Simulation summary

crystal; symmetry; system; theory; Sb isomer shift δ (vs. InSb) [mm/s]; Mössbauer quadrupole coupling of antimony [mm/s]; principal EFG component Vzz at the Sb site [×10²¹ V/m²]; quadrupole asymmetry parameter for antimony
Zr6Sb2As; Amm2; Sb-121 Moessbauer spectrometry; r2SCAN meta-GGA; 2.30; -1.07; 2.43; 0.24